Simulation summary

When BaF2 (Fm-3m) is measured, the thermal conductivity is 12 W/(m K) (fluorite, 300 K). When cubic barium fluoride [No. 225] is calculated with DFT (PBEsol), the minimum optical phonon frequency ω<sub>min</sub> at the Γ point (imaginary modes negative) is 182.9 cm-1, the direction-averaged lattice contribution to the thermal conductivity at 300 K is 6.482 W/m·K and the direction-averaged lattice contribution to the thermal conductivity at 300 K with every element isotopically pure is 6.496 W/m·K.
When CaGeN2 [R-3m] is calculated with PET-MAD-S 1.6 (machine-learned potential), the minimum optical phonon frequency ω<sub>min</sub> at the Γ point (imaginary modes negative) is 151.3 cm-1.
We ran DFT-LDA on gallium arsenide (+1.2% uniaxial strain along [110]) and found that its minimum optical phonon frequency ω<sub>min</sub> at the Γ point (imaginary modes negative) is 268.1 cm-1.
We ran DFT (PBEsol) on fluorite ceria (-2% biaxial strain in the (001) plane) and found that its minimum optical phonon frequency ω<sub>min</sub> at the Γ point (imaginary modes negative) is 300.3 cm-1.